{"compound": "MgZn5Se3Te3", "space_group": "P3m1, no. 156", "method": "r2SCAN+rVV10", "volume of the unit cell [Å³]": 311.9, "number of formula units Z": 1}
{"compound": "CdZn3Te4", "space_group": "R3m", "method": "r²SCAN", "cell volume (hexagonal axes) [Å³]": 724.0, "number of formula units Z": 3}
{"compound": "PdNiGeSi", "space_group": "Pmn21", "method": "MACE-MPA-0 (machine-learned potential)", "volume of the unit cell (8 atoms) [Å³]": 114.2}
{"compound": "Li2CoO3", "space_group": "C2/m, no. 12", "method": "r²SCAN", "unit cell volume [Å³]": 190.3, "number of formula units Z": 4}
{"compound": "MgIn2SiN4", "space_group": "I-42m, no. 121", "method": "r²SCAN", "unit-cell volume [Å³]": 206.7, "number of formula units Z": 2, "volume per atom [Å³]": 12.92}
{"compound": "Y4TaN5", "space_group": "I4, no. 79", "method": "PET-OMat-S (machine-learned potential)", "cell volume [Å³]": 275.6, "number of formula units Z": 2}
{"compound": "CuAl2AsS2", "space_group": "I-4m2, no. 119", "method": "PET-OMAD-S (machine-learned potential)", "unit cell volume [Å³]": 234.5, "number of atoms in the cell": 12}
{"compound": "Sr3Ta4O13", "space_group": "P21", "method": "r2SCAN+rVV10", "volume of the conventional unit cell (80 atoms) [Å³]": 1082}
{"compound": "HfW6O14", "space_group": "P3, no. 143", "method": "r2SCAN+U", "unit-cell volume [Å³]": 696.8, "number of atoms in the cell": 63}
{"compound": "NaTiVS3", "space_group": "Cmcm, no. 63", "method": "r²SCAN", "cell volume V (Z = 4) [Å³]": 445.9}
{"compound": "aragonite (CaCO3)", "method": "PBEsol", "conventional cell volume [Å³]": 221.8, "number of formula units Z": 4}
{"compound": "TiSe5", "space_group": "Cmcm", "method": "r2SCAN+rVV10", "cell volume [Å³]": 585.6, "number of formula units Z": 4, "volume per atom [Å³]": 24.40}
{"compound": "Ta3VO8", "space_group": "Cmmm, no. 65", "method": "PBE", "volume of the unit cell (Z = 2) [Å³]": 282.0, "volume per atom [Å³]": 11.75}
{"compound": "ScPO4", "space_group": "I-4, no. 82", "method": "PET-OMAD-S (machine-learned potential)", "unit cell volume [Å³]": 260.8, "number of formula units Z": 2}
{"compound": "NaCrSe2", "space_group": "R-3m, no. 166", "method": "PET-OMat-S (machine-learned potential)", "unit cell volume (hexagonal axes) [Å³]": 253.6, "number of formula units Z": 3, "volume per atom [Å³]": 21.13}
{"compound": "Ag2Al", "space_group": "C2/m, no. 12", "method": "r²SCAN", "unit cell volume (12 atoms) [Å³]": 198.8}